DFT results

According to r2SCAN, MoCr8 (I4/mmm) has a unit cell volume of 213.3 Å³, a number of atoms in the cell of 18 and a volume per atom of 11.85 Å³.
At the PBE level, Bi2 Na2 S3 Se1 (Imm2, #44) shows a volume of the unit cell of 396.4 Å³, a number of formula units Z of 2 and a volume per atom of 24.77 Å³.
According to LDA, thallium aluminum fluoride (TlAlF4) (P4/mmm, #123) has a cell volume V (6 atoms) of 79.82 Å³.
According to r2SCAN, sodium iron phosphide (NaFe2P2) (I4/mmm, #139) has a conventional cell volume (Z = 2) of 144.2 Å³.
At the r2SCAN level, RaSnO3 (Pm-3m) shows a volume of the unit cell of 73.06 Å³ and a number of atoms in the cell of 5.
According to GFN1-xTB (tight binding), ordered Al0.75In0.25As (P-43m, #215) has a volume of the unit cell (8 atoms) of 180.9 Å³.
According to LAK, Cd3O2Se (P-3m1) has a cell volume of 101.5 Å³ and a number of formula units Z of 1.
At the r2SCAN level, magnesium scandium nitride (Mg3ScN3) (Pmma, #51) shows a unit cell volume (Z = 2) of 177.9 Å³ and a volume per atom of 12.71 Å³.
According to PET-OMat-S (machine-learned potential), chromium silicide (CrSi2) (Fddd, #70) has a volume of the conventional unit cell (24 atoms) of 285.3 Å³.
At the r2SCAN level, BaV4O10 (C2/m) shows a unit-cell volume (Z = 2) of 390.0 Å³ and a volume per atom of 13.00 Å³.
According to PBEsol, Sc4ZrS (C2/c) has a volume of the conventional unit cell (Z = 4) of 528.4 Å³.
At the SevenNet-0 (machine-learned potential) level, intermetallic LuTbFe4 (F-43m, #216) shows a conventional cell volume (Z = 4) of 376.8 Å³ and a volume per atom of 15.70 Å³.